{"compound": "RbAu2Tl2", "space_group": "C2/m", "method": "r²SCAN", "Au 5d contribution to N(EF) in states per eV per Au atom": 0.070, "Tl 6s contribution to N(EF) in states per eV per Tl atom": 0.073, "Tl 6p contribution to N(EF) in states per eV per Tl atom": 0.68}
{"compound": "Hf3CoBi", "space_group": "No. 11", "method": "r²SCAN", "Hf 5d contribution to N(EF) in states per eV per Hf atom": 0.79, "Co 3d contribution to N(EF) in states per eV per Co atom": 0.48, "Bi 6s contribution to N(EF) in states per eV per Bi atom": 0.015, "Bi 6p contribution to N(EF) in states per eV per Bi atom": 0.14}
{"compound": "CaHg2", "space_group": "No. 191", "method": "r²SCAN", "Ca 3d contribution to N(EF) in states per eV per Ca atom": 0.54, "Hg 5d contribution to N(EF) in states per eV per Hg atom": 0.008}
{"compound": "Sr3Zn3Ga8", "space_group": "No. 71", "method": "r²SCAN", "Sr 4d contribution to N(EF) in states per eV per Sr atom": 0.26, "Zn 3d contribution to N(EF) in states per eV per Zn atom": 0.008, "Ga 4s contribution to N(EF) in states per eV per Ga atom": 0.048, "Ga 4p contribution to N(EF) in states per eV per Ga atom": 0.20}
{"compound": "rock-salt HgTe", "space_group": "Fm-3m", "method": "r²SCAN+rVV10", "Hg 5d contribution to N(EF) in states per eV per Hg atom": 0.081, "Te 5s contribution to N(EF) in states per eV per Te atom": 0.007, "Te 5p contribution to N(EF) in states per eV per Te atom": 0.96}
{"compound": "Y3Rh2", "space_group": "No. 148", "method": "r²SCAN", "Y 4d contribution to N(EF) in states per eV per Y atom": 0.62, "Rh 4d contribution to N(EF) in states per eV per Rh atom": 0.25}
{"compound": "BaPtSi2", "space_group": "No. 63", "method": "r²SCAN", "Ba 5d contribution to N(EF) in states per eV per Ba atom": 0.53, "Pt 5d contribution to N(EF) in states per eV per Pt atom": 0.30, "Si 3p contribution to N(EF) in states per eV per Si atom": 0.46}
{"compound": "Tl5Rh2Cl12", "space_group": "No. 12", "method": "r²SCAN+rVV10", "Tl 6s contribution to N(EF) in states per eV per Tl atom": 0.090, "Tl 6p contribution to N(EF) in states per eV per Tl atom": 0.019, "Rh 4d contribution to N(EF) in states per eV per Rh atom": 0.26, "Cl 3p contribution to N(EF) in states per eV per Cl atom": 0.068}